rev-vdW-DF2 run on CaS2 (space group P-3m1, No. 164) finished: unit-cell volume (Z = 1) = 69.33 Å³
r2SCAN+D4 run on Bi4AuTe3 (space group R-3m, No. 166) finished: unit-cell volume (hexagonal axes) = 1576 Å³, number of formula units Z = 6
HSE06 run on Er4Si3 (space group I-43d) finished: unit-cell volume = 651.6 Å³, number of atoms in the cell = 28
r²SCAN run on Ca2Pd6Si (space group R-3m, No. 166) finished: unit-cell volume (hexagonal axes) = 471.5 Å³, number of formula units Z = 3
PBEsol run on MgV2O6 (space group C2/m, No. 12) finished: unit-cell volume = 237.2 Å³, number of atoms in the cell = 18, volume per atom = 13.18 Å³
r²SCAN run on LiNi16Si24Te8 (space group P-3m1) finished: unit-cell volume = 784.5 Å³, number of formula units Z = 1
PET-OMAD-S+D3(BJ) (machine-learned potential) run on Zn6S2Se3Te (space group P3m1) finished: unit-cell volume = 257.6 Å³, number of atoms in the cell = 12
PBEsol run on NbC (space group P63/mmc, No. 194) finished: unit-cell volume (4 atoms) = 51.62 Å³
PBEsol run on SrAuBi (space group P-6m2, No. 187) finished: unit-cell volume = 89.02 Å³, number of atoms in the cell = 3
PBEsol run on Cu2AlInS4 (space group C2, No. 5) finished: unit-cell volume = 310.1 Å³, number of formula units Z = 2
r²SCAN run on Sr4RhAu (space group P4/mmm, No. 123) finished: unit-cell volume = 206.7 Å³, number of atoms in the cell = 6
MS-B86bl run on CaAuP (space group Cmcm, No. 63) finished: unit-cell volume (Z = 4) = 255.6 Å³
LAK run on Hf3RuZn2 (space group P4/mmm) (remark: doubtful: the cell isn't fully relaxed) finished: unit-cell volume = 108.3 Å³, number of formula units Z = 1
PET-OMat-S (machine-learned potential) run on TiPtCu4 (space group F-43m, No. 216) finished: unit-cell volume = 311.4 Å³, number of formula units Z = 4
BLYP run on Ga5P4Sb (space group Imm2, No. 44) finished: unit-cell volume = 474.3 Å³, number of formula units Z = 2, volume per atom = 23.72 Å³
WC run on YAu3 (space group Pmmn) finished: unit-cell volume (8 atoms) = 154.9 Å³
r2SCAN+D3(BJ) run on C10H6Se2 (space group P-1, No. 2) finished: unit-cell volume = 418.2 Å³, number of atoms in the cell = 36
PBEsol run on K2ZrO3 (space group Cmmm, No. 65) finished: unit-cell volume = 188.2 Å³, number of formula units Z = 2
r²SCAN run on Ni2InSnBi2 (space group P42/mcm, No. 132) finished: unit-cell volume = 264.6 Å³, number of atoms in the cell = 12
r²SCAN run on Cu2CdHfTe4 (space group P-42m, No. 111) finished: unit-cell volume (8 atoms) = 241.1 Å³
r²SCAN run on Ba3Ir2Ga (space group P21/c, No. 14) finished: unit-cell volume = 774.5 Å³, number of formula units Z = 4
AM05 run on PbFCl-type BaFCl finished: unit-cell volume = 141.0 Å³, number of atoms in the cell = 6
MS2 run on HfZrSe4 (space group I-4m2, No. 119) finished: unit-cell volume = 316.2 Å³, number of formula units Z = 2
PBEsol run on CdZn3O4 (space group Amm2, No. 38) finished: unit-cell volume = 213.5 Å³, number of formula units Z = 2